{"formula": "tetragonal Rb2H2S", "sg": "I4/mmm", "xc": "r²SCAN", "unit cell volume [Å³]": 235.3, "number of formula units Z": 2, "volume per atom [Å³]": 23.53}
{"formula": "triclinic As4TeSeS3", "sg": "P-1", "xc": "r²SCAN+D4", "volume of the unit cell (Z = 2) [Å³]": 501.1}